First-principles data

Crystal & Space group & System & Method & Remark & Result \\
\hline
rhombohedral Bi$_{3}$Rb$_{3}$Te$_{8}$U & R$\bar{3}$m & - & r2SCAN+rVV10 & - & mean Bader charge (Rb) 0.78 e; mean Bader charge (Bi) 0.90 e; mean Bader charge (U) 1.80 e; mean Bader charge (Te) -0.86 e \\
UAuSn & P63/mmc & - & DFT (PBEsol) & - & net magnetic moment 0.89 μB/atom \\
Ru$_{0.125}$Zr$_{0.875}$O$_{2}$ & P2$_{1}$/c & configurationally random alloy & r2SCAN meta-GGA & - & mean sizes of spin moments in atomic spheres (Ru) 1.09 μB \\
tetragonal HfMg$_{3}$Sc$_{4}$ & P4/mmm & - & r2SCAN meta-GGA & - & absorption of a small sphere in water (400 to 700 nm) 22 μm²/μm³; absorption of a small sphere in water (700 to 1350 nm) 6.0 μm²/μm³ \\
trigonal InSr$_{2}$ & P31m & - & MS-B86bl & - & density of states within about 0.4 eV of the Fermi level 0.896 states/eV per atom \\
hexagonal As$_{2}$Sc$_{3}$Te & P6$_{3}$/mmc & - & r2SCAN meta-GGA & - & electron phonon coupling lambda 0.13; three lowest branches share of lambda 5 %; superconducting temperature 0.00 K; superconducting temperature anisotropic 0.00 K; Sommerfeld coefficient with phonon enhancement 4.7 mJ/(K² mol of formula units); states of both spins at Fermi level 0.29 per eV per atom \\
a-SiO$_{2}$-La$_{2}$O$_{3}$ (molar ratio 75.8:24.2) & - & - & r2SCAN+rVV10 & a learned potential made the glass & density 4.18 g/cm³ \\
Yb3Si5 & P-62m & - & r2SCAN meta-GGA & - & interband ε2 (0.5 eV) 44; interband ε2 (0.75 eV) 42; interband ε2 (1 eV) 22; interband ε2 (1.25 eV) 19; interband ε2 (1.5 eV) 22; interband ε2 (2 eV) 17 \\
monoclinic Na$_{4}$O$_{8}$Pt$_{3}$Ti & C2/m & V$_\text{Pt}$ defect, site multiplicity 4, Wyckoff letter e, coordinates 0.25 0.25 0 & r2SCAN with HSE06 band edges & further charges may be stable & transition level above valence band (-1/-2) 1.11 eV; transition level below conduction band (-1/-2) 1.05 eV \\
orthorhombic SrZn$_{4}$ & Cmcm & - & r2SCAN meta-GGA & - & reflectance (450 nm) 69 %; reflectance (550 nm) 71 %; reflectance (633 nm) 70 %; reflectance (650 nm) 72 % \\
BaCuSiTe3 & Pc & - & r2SCAN+rVV10 & - & band centre from the valence band top (filled shells, Te 5s) -10.76 eV; electrons per atom (filled shells, Te 5p) 4.7; band centre from the valence band top (filled shells, Te 5p) -2.26 eV \\
orthorhombic LiSbSr & Pnma & (001) face, top layer Sr, then Sb & r2SCAN+rVV10 & - & empty surface states below conduction bottom 0.27 eV; tensile surface stress averaged over directions 0.1 N/m \\